First-principles data

With DFT-r2SCAN, we obtain for monoclinic magnesium iridium phosphide (MgIr<sub>3</sub>P<sub>2</sub>) (C2/m) an average Bader charge of Mg of 1.69 e, an average Bader charge of Ir of -0.53 e and an average Bader charge of P of -0.05 e. Calculations on LiTlReCl6 (P-31c) with r²SCAN+rVV10 yield a V<sub>zz</sub>(Re) of 0.181 ×10²¹ V/m², an EFG asymmetry parameter η at the Re site of 0.86, a Re quadrupolar coupling constant C<sub>Q</sub> (absolute value) of 8.50 MHz, a highest Re NQR frequency of 2.30 MHz, a V<sub>zz</sub>(Cl) of 14.8 ×10²¹ V/m² and an EFG asymmetry parameter η at the Cl site of 0.23. With DFT-r2SCAN, we obtain for monoclinic Pd-Sn compound Pd<sub>3</sub>Sn<sub>4</sub> (100) (C2/m) (terminated by half a layer of Sn over Pd) a vacuum work function of 4.35 eV. With r²SCAN+rVV10, we obtain for monoclinic Na<sub>2</sub>GeSe<sub>3</sub> (P2<sub>1</sub>/c) a hole effective mass at 3° from the c axis of 0.38 m_e, a hole effective mass along the b axis of 1.2 m_e and a hole effective mass at 3° from the a* axis of 3.5 m_e. With r²SCAN+rVV10, we obtain for trigonal Ga<sub>3</sub>Al<sub>3</sub>P<sub>4</sub>N<sub>2</sub> (P3m1) (remark: doubtful: the gap is so narrow that the bands may be inverted) an average electron effective mass of 0.18 m_e. With r²SCANh, we obtain for triclinic IrTa<sub>7</sub>Nb<sub>7</sub>ReO<sub>40</sub> (P1) a theoretical electronic band gap of 2.19 eV. With DFT-r2SCAN, we obtain for the (112) surface plane of orthorhombic calcium scandium oxide (Ca<sub>2</sub>ScO<sub>3</sub>) (Immm) a vacuum work function of 3.09 eV. With r²SCAN+rVV10, we obtain for ZnO(10-10) deposited on 4H SiC(11-20) (remark: this method missed its lab check) a hole barrier from ZnO into SiC of -1.39 eV and an electron barrier from SiC into ZnO of -2.78 eV. Calculations on orthorhombic Co-Rh-In compound CoRhIn<sub>4</sub> (Pmmm) ((2+2) SL) with DFT-PBEsol yield a density of states N(E) averaged over approximately E<sub>F</sub> ± 0.4 eV of 0.581 states/eV per atom. With r²SCAN+rVV10, we obtain for monoclinic Zn<sub>2</sub>Sn<sub>2</sub>SbAs<sub>3</sub> (C2) (T = 300 K) a third- to second-order force ratio F<sub>3</sub>/F<sub>2</sub> in percent at classical thermal displacements of 18, a 100 × τ<sub>4ph</sub>⁻¹/τ<sub>total</sub>⁻¹ for heat-carrying modes of 11 and a percentage of lattice thermal conductivity from wave-like tunnelling of 1. Calculations on monoclinic zirconium titanium oxide (Zr<sub>5</sub>Ti<sub>7</sub>O<sub>24</sub>) (Pc) with DFT-HSE06 yield a theoretical smallest direct gap of 4.84 eV and a theoretical energy gap including spin-orbit interaction of 4.84 eV. Calculations on trigonal WPbS<sub>2</sub>Se<sub>2</sub> (P3m1) (in the unit cell of WSnS<sub>2</sub>Se<sub>2</sub>) with SCAN yield a theoretical electronic band gap of 0.00 eV. With DFT-PBEsol, we obtain for monoclinic ordered PtAs<sub>0.5</sub>P<sub>1.5</sub> (P2<sub>1</sub>) a static relative permittivity of 23.8. Calculations on tetragonal lithium lanthanum copper germanide (LiLaCuGe<sub>2</sub>) (I-4m2) with DFT-r2SCAN yield a modulus of elasticity in shear of 57 GPa and an elastic modulus of 138 GPa. Calculations on orthorhombic thallium cerium copper sulfide (TlCeCuS<sub>3</sub>) (Cmcm) with DFT-r2SCAN yield an average Bader charge of Tl of 0.68 e, an average Bader charge of Ce of 1.92 e, an average Bader charge of Cu of 0.48 e and an average Bader charge of S of -1.03 e. Calculations on orthorhombic hafnium aluminum carbide (Hf<sub>4</sub>AlC<sub>2</sub>) (Cmcm) with DFT-r2SCAN yield an unscreened free-carrier plasma energy ħω_p of 3.60 eV, a minimum unscreened plasma energy over polarizations of 2.85 eV, a lowest-energy plasmon of 19.09 eV, an opaque-surface solar absorptance α<sub>sol</sub> of 51 %, a visible light transmittance of a 10 nm film of 33 % and a hyperbolic window width of 0.00 eV.